Computed values

Formula	Space group	Case	Theory	Remark	Result
Ba2AgCuSe2F2	P-4m2	-	r2SCAN	-	ρ 6.19 g/cm^3
tetragonal Be1 Se4 Zn3	I$\bar{4}$2m, no. 121	Se$_{\mathrm{Zn}}$, 4d site at (0, 0.5, 0.25)	r²SCAN with HSE06 band edges	further charges may be stable	unpaired-electron count n$_{unp}$ at a net charge of +2 0.00; unpaired-electron count n$_{unp}$ at a net charge of +1 1; unpaired-electron count n$_{unp}$ at a net charge of 0 0.00; unpaired-electron count n$_{unp}$ at a net charge of -1 1; unpaired-electron count n$_{unp}$ at a net charge of -2 0.00
RbK2Al3F12	R-3m	-	r2SCAN	-	F 2p electron count per atom (filled states) 5.7; fluorine 2p band centre (filled states only, valence band top at zero) -1.75 eV
tetragonal ordered CuIn$_{0.5}$Al$_{0.5}$Se$_{2}$	I$\bar{4}$2m, no. 121	V$_{\mathrm{Cu}}$, in the growth regime where the defect forms most readily	r²SCAN with HSE06 band edges	-	charge-state 0 formation energy (E$_{F}$ at the VB maximum) 0.48 eV; charge-state -1 formation energy (E$_{F}$ at the VB maximum) 0.56 eV
CuAs	P63/mmc	-	r2SCAN	-	E$_{f}$ 0.06 eV/atom
monoclinic Ba$_{2}$CoSi$_{2}$O$_{7}$	-	-	r²SCAN+U and HSE06	-	total (electronic + ionic) dielectric constant 9.0
YPt4Ge	-	(001) film, about 14 Å thick (on the ordered crystal's own axes), with Lu for the outermost Y	WC	-	work function φ 3.83 eV
cubic Ag2 Au1 Mg1	F$\bar{4}$3m, no. 216	-	r2SCAN	-	average volume per atom 17.4 Å^3/atom